Compound, Space group, Method, Result
MoRh2Cu, No. 194, r²SCAN, unit-cell volume 110.3 Å³; number of atoms in the cell 8; volume per atom 13.79 Å³
Sr2Sc2B2O5(BO3)2, P-1, r²SCAN, unit-cell volume (19 atoms) 220.6 Å³
TaNb4C5, No. 71, r²SCAN, unit-cell volume 224.4 Å³; number of formula units Z 2
CrTiSi3C5, No. 156, GGA-PBEsol, unit-cell volume (Z = 1) 109.7 Å³; volume per atom 10.97 Å³